When boron sulfide (B<sub>2</sub>S<sub>3</sub>) in P2<sub>1</sub>/c is calculated with r2SCAN+rVV10 and r2SCAN, the mean longitudinal polar phonon is 89 meV. When Ca5In2Sb6 in Pbam is calculated with r2SCAN+rVV10 and r2SCAN, the mean longitudinal polar phonon is 22 meV. When SrBi<sub>2</sub>O(BO<sub>3</sub>)<sub>2</sub> in P6<sub>3</sub>/m is calculated with r2SCAN+rVV10 and r2SCAN, the mean longitudinal polar phonon is 49 meV. When Y<sub>2</sub>SeS<sub>2</sub> in Immm is calculated with r2SCAN+rVV10 and r2SCAN, the mean longitudinal polar phonon is 37 meV. We ran r2SCAN+rVV10 and r2SCAN on CaAg2SiSe4 in I222 and found that its mean longitudinal polar phonon is 19 meV. We ran DFT-r2SCAN on In<sub>7</sub>GeIrO<sub>8</sub> in F-43m and found that its mean longitudinal polar phonon is 49 meV. We ran r2SCAN+rVV10 and r2SCAN on AgAlTe2 in Pmn21 and found that its mean longitudinal polar phonon is 29 meV.